{"formula": "stannite Cu₂FeSnS₄", "xc": "PBE", "unit cell volume (Z = 2) [Å³]": 321.5}
{"formula": "MgHg2MnTe4", "sg": "P-4m2", "xc": "WC", "remark": "not the ground state", "volume of the unit cell [Å³]": 264.0, "number of atoms in the cell": 8}
{"formula": "La2InGa3", "sg": "Fmmm", "xc": "r2SCAN", "volume of the unit cell [Å³]": 1220, "number of atoms in the cell": 48}
{"formula": "Ga₂NAs", "sg": "P4̄m2", "xc": "PET-OMat-S (machine-learned potential)", "volume of the unit cell [Å³]": 136.0, "number of formula units Z": 2}
{"formula": "HfZr", "sg": "P6̄m2", "xc": "PBEsol", "unit-cell volume [Å³]": 44.14, "number of formula units Z": 1}
{"formula": "GaAl₃P₂As₂", "sg": "Cmm2", "xc": "PET-OMAD-S (machine-learned potential)", "unit cell volume (16 atoms) [Å³]": 345.2}
{"formula": "CaZn₃Cu₂", "sg": "P6/mmm", "xc": "PET-MAD-S 1.6 (machine-learned potential)", "unit cell volume [Å³]": 95.99, "number of atoms in the cell": 6, "volume per atom [Å³]": 16.00}
{"formula": "BaCo2Cu", "sg": "Cm", "xc": "HISS", "remark": "doubtful", "cell volume V (Z = 2) [Å³]": 190.8, "volume per atom [Å³]": 23.85}
{"formula": "RbCd₁₃", "sg": "Fm3̄c", "xc": "r2SCAN", "unit cell volume (Z = 8) [Å³]": 2673}
{"formula": "Pd7Hg", "sg": "Fm-3m", "xc": "HISS+SOC", "unit cell volume [Å³]": 495.4, "number of formula units Z": 4, "volume per atom [Å³]": 15.48}
{"formula": "Ca₃Cd₂Al", "sg": "P4/mmm", "xc": "r2SCAN", "volume of the conventional unit cell [Å³]": 162.5, "number of atoms in the cell": 6}
{"formula": "Li₂ZnCl₂Br₂", "sg": "Cmmm", "xc": "PET-MAD-S 1.6 (machine-learned potential)", "volume of the unit cell (Z = 2) [Å³]": 292.8, "volume per atom [Å³]": 20.91}
{"formula": "Sn2SeTe", "sg": "R-3m", "xc": "SevenNet-l3i5 (machine-learned potential)", "unit cell volume (hexagonal axes) [Å³]": 361.4, "number of formula units Z": 3}
{"formula": "Na3Cu3O4", "sg": "P-1", "xc": "r²SCAN+U", "unit-cell volume [Å³]": 244.6, "number of formula units Z": 2}
{"formula": "LaMg₉Ni₃", "sg": "C2/m", "xc": "r2SCAN", "cell volume (26 atoms) [Å³]": 504.4}
{"formula": "In₄Al₄As₇Sb", "sg": "Pm", "xc": "PBE", "unit cell volume (16 atoms) [Å³]": 434.5, "volume per atom [Å³]": 27.16}
{"formula": "K₃VO₄", "sg": "P2₁3", "xc": "r²SCAN+U", "volume of the unit cell (Z = 4) [Å³]": 565.4}
{"formula": "PdSe₂O₅", "sg": "C2/c", "xc": "r²SCAN+rVV10", "unit cell volume (Z = 4) [Å³]": 458.9}
{"formula": "Ti6MoAlC4", "sg": "P-6m2", "xc": "PBEsol", "cell volume V (Z = 1) [Å³]": 147.1}
{"formula": "Hf3Ir3B2As", "sg": "P-6", "xc": "r2SCAN", "conventional cell volume [Å³]": 128.7, "number of atoms in the cell": 9}
{"formula": "InGeTe3", "sg": "P-31m", "xc": "r²SCAN+rVV10", "conventional cell volume [Å³]": 319.0, "number of atoms in the cell": 10}
{"formula": "Ga₄P₃As", "sg": "Amm2", "xc": "GFN1-xTB (tight binding)", "unit cell volume (16 atoms) [Å³]": 365.3}
{"formula": "Mg₂IrZn₂", "sg": "C2/c", "xc": "PBEsol", "unit cell volume [Å³]": 307.6, "number of formula units Z": 4}
{"formula": "Zr₃Mo₂Si₃", "sg": "P6₃/mcm", "xc": "r2SCAN", "cell volume (16 atoms) [Å³]": 271.9}
{"formula": "Al2AsSb", "sg": "R3m", "xc": "MACE-MPA-0 (machine-learned potential)", "conventional cell volume (hexagonal axes) [Å³]": 316.2, "number of formula units Z": 3}
{"formula": "Sr2HfBiO6", "sg": "P21/c", "xc": "PBEsol", "unit-cell volume (20 atoms) [Å³]": 289.5}
{"formula": "Hg5S4Se", "sg": "R3m", "xc": "MACE-MPA-0 (machine-learned potential)", "volume of the conventional unit cell (hexagonal axes) [Å³]": 836.6, "number of formula units Z": 3}
{"formula": "CaGdSeS", "sg": "P4mm", "xc": "HISS", "remark": "not the ground state", "cell volume [Å³]": 188.9, "number of formula units Z": 2}
{"formula": "diamond-cubic Ge", "xc": "GFN1-xTB (tight binding)", "unit cell volume [Å³]": 195.1, "number of atoms in the cell": 8, "volume per atom [Å³]": 24.39}
{"formula": "Gd2NBr2", "sg": "R-3m", "xc": "r²SCAN+rVV10", "unit cell volume (hexagonal axes) [Å³]": 342.9, "number of formula units Z": 3, "volume per atom [Å³]": 22.86}
{"formula": "Cd₄Se₂STe", "sg": "Cm", "xc": "Stillinger-Weber (force field)", "unit cell volume (16 atoms) [Å³]": 454.6}
{"formula": "FeCoAg₂", "sg": "I4/mmm", "xc": "r2SCAN", "cell volume (Z = 2) [Å³]": 117.0, "volume per atom [Å³]": 14.63}